When the CaSe (100) [Fm-3m]/MoTe₂ (0001) [P6₃/mmc] heterojunction is calculated with r2SCAN+rVV10 with HSE06 band edges, the valence offset (film less substrate) is -0.166 eV and the conduction offset (film less substrate) is 1.47 eV.
When Ba₃Y₂MoO₉ (P-3m1) is calculated with DFT-r2SCAN, the nearest neighbours (Mo–O) is 1.93 Å, the nearest neighbours (Y–O) is 2.15 Å and the nearest neighbours (Ba–O) is 2.90 Å.
When the GaTa/a-HfO₂ interface is calculated with DFT-r2SCAN (remark: a learned potential made the glass; this method failed a lab check: effective work function on HfO₂), the effective work function is 3.867 eV.
When LaUO₂I₂ (P4mm) is calculated with DFT-HSE06, the computed least direct gap is 2.03 eV.
We ran DFT-r2SCAN on BaCu₄TiO(PO₄)₄ (P42₁2) and found that its elastic constant (C11) is 178 GPa, its elastic constant (C12) is 21.5 GPa, its elastic constant (C13) is 52.0 GPa, its elastic constant (C33) is 114 GPa, its elastic constant (C44) is 25.2 GPa and its elastic constant (C66) is 50.5 GPa.
We ran r2SCAN+rVV10 and r2SCAN on BaTe₃ (P-42₁m) and found that its strongest Raman line is 144 cm-1, its strongest Raman line percent of area is 49, its strongest Raman line efficiency is 86000 ×10⁻⁹ per cm per sr, its total Raman efficiency is 170000 ×10⁻⁹ per cm per sr and its mean electronic permittivity is 11.25.
When a (0001)-oriented surface of Ti₅Sn₃ (P6₃/mcm) is calculated with DFT-r2SCAN, the surface energy is 1.51 J/m².
When Sc₃PTe₂ (C2/c) is calculated with DFT-r2SCAN, the states at the Fermi level per eV per atom of its element (Sc 3d) is 1.06, the states at the Fermi level per eV per atom of its element (P 3p) is 0.050, the states at the Fermi level per eV per atom of its element (Te 5s) is 0.005 and the states at the Fermi level per eV per atom of its element (Te 5p) is 0.068.
When Ga₂AlAs₃ (P3m1) is calculated with PET-OMat-S (machine-learned potential), the volume is 23.7 Å³ per atom.
When In2Al4AsP3Sb2 (C2) is calculated with PET-MAD-S 1.6 (machine-learned potential), the longitudinal speed of sound in a polycrystal is 5.051 km/s, the transverse speed of sound in a polycrystal is 2.769 km/s and the elastic Debye temperature is 313.2 K.
When Bi3Ir on amorphous SiO2 is calculated with DFT-r2SCAN (remark: a learned potential made the glass), the effective work function is 3.924 eV, the work function of the parted electrode is 3.938 eV and the unrelaxed work of separation is 0.032 J/m².
When monoclinic Ba₂CoSi₂O₇ is calculated with r2SCAN+U, the elastic constant (C46) is -9.5 GPa.
We ran AM05 on a neutral missing Sb atom (site 2 of 2) in Cs₄Sb₂O₅ (Cm) (supercell size: 44 atoms, reference: pure elements) (remark: doubtful: it includes the strain energy of another functional's geometry) and found that its formation energy is 6.84 eV.
When Ba substituting for Y in delafossite YCuO₂ (R-3m) (substitution level 1/7) is calculated with revTPSS, the net spin moment of the cell is 1 μB and the largest spin moment on one atom is 0.116 μB.
When Rb2AcYSe4 (P2/m) is calculated with DFT-PBEsol, the static dielectric constant is 12.9.
We ran DFT-HSE06 on NaLi₂AsO₄ (Pmn2₁) and found that its computed least direct gap is 6.29 eV and its computed band gap with spin-orbit coupling is 6.16 eV.
When Ba₅Sb₈S₁₇ (C2/c) is calculated with DFT-HSE06, the computed band gap is 2.35 eV.
We ran DFT-r2SCAN on Ni₉SnSi₂ (P4/mmm) and found that its log moment slope with log volume is 3.08 and its hydrostatic bulk modulus is 218 GPa.
When the 121Sb Mössbauer parameters of SrCuSb (I4₁md) is calculated with r2SCAN+rVV10, the isomer shift against InSb (Sb) is 1.96 mm/s, the quadrupole coupling (Sb) is 4.41 mm/s, the field gradient Vzz (Sb) is -10.1 ×10²¹ V/m² and the field gradient's asymmetry (Sb) is 0.04.
We ran HSE06 + spin-orbit coupling on low-temperature monoclinic BaBiO₃ (P2₁/c) and found that its undoped Seebeck coefficient (600 K) is -160 μV/K and its undoped Seebeck coefficient (900 K) is -114 μV/K.
We ran r2SCAN and r2SCAN+rVV10 on HgAsP (P3m1) (remark: signs depend on the cell's orientation) and found that its ions' part of the Pockels coefficient (r33) is 0.24 pm/V, its ions' part of the Pockels coefficient (r13) is -0.10 pm/V, its ions' part of the Pockels coefficient (r22) is 0.07 pm/V and its ions' part of the Pockels coefficient (r51) is 0.25 pm/V.
We ran r2SCAN+rVV10 with HSE06 band edges on interstitial H in AgIn3P2Te2 (P-4m2) (in the growth that favours it most) and found that its formation energy with Fermi level in mid gap is 1.53 eV.
We ran DFT-r2SCAN on PrSbO₄ (P2₁/c) and found that its shear modulus is 51.8 GPa, its Young's modulus is 130 GPa, its Poisson ratio is 0.25, its density is 6.27 g/cm³, its hydrostatic bulk modulus is 75.1 GPa and its universal anisotropy index is 0.88.
When La₉Cr₂Ti₄N₁₈ (C2/m) (double counting: fixed, bands: r2scan, kelvin: 600) is calculated with r2SCAN+DMFT at 600 K with a fixed double counting, the magnetic ions' share of the states at the poorer edge of the gap by DMFT, taken as 0 if there is no gap or a wide band sets it is 0.00 %.